DFT results

Within r2SCAN+rVV10, hexagonal WN(10-10) grown on cubic InP(110) (remark: this method failed a lab check: work of separation) is found to have an ideal work of separation of 0.61 J/m².

monoclinic La<sub>2</sub>SiO<sub>5</sub>(100) grown on orthorhombic Cd<sub>2</sub>GeAs<sub>4</sub>(001) was studied in r2SCAN+rVV10, where its ideal work of separation equals 0.493 J/m², its closest atomic contact across the interface equals 2.24 Å and its dipole-induced potential shift at the interface equals -1.17 eV.